Calculated properties

We ran HSE06 on Ti3Ga (space group P63/mmc) (on the lattice of Ti3Sn) and found that its mean density of states in a window of roughly ±0.2 eV centred on EF is 0.404 states/eV per atom. We ran r2SCAN on orthorhombic V6FeRh (space group Cmmm, #65) and found that its λ_dip (reflectance) is 460 nm and its reflectance at the dip is 55 %. When tetragonal TaW7 (space group P4/mmm, #123) is calculated with r2SCAN, the mean on-site interatomic force constant (IFC) for Ta is 321 N/m and the mean on-site interatomic force constant (IFC) for W is 305 N/m. When PtTeSe on WSe2 is calculated with r2SCAN+rVV10 with HSE06 band edges (remark: this method failed a lab check: barrier for holes), the valence band offset (WSe2 relative to PtTeSe) is 0.329 eV.